Fd-3m ZrW2(110) on F-43m ZnS(110) | r²SCAN+rVV10 with HSE06 band edges (remark: this method failed a lab check: a barrier's change between two metals on one substrate) | Schottky barrier height for electrons 0.837 eV | Schottky barrier height for holes 2.57 eV
film of LaRh(010) [Cmcm] on Sr<sub>2</sub>Ge(001) [Pnma] | r²SCAN+rVV10 with HSE06 band edges (remark: this method failed a lab check: a barrier's change between two metals on one substrate) | Schottky barrier height for electrons 0.47 eV | Schottky barrier height for holes 0.31 eV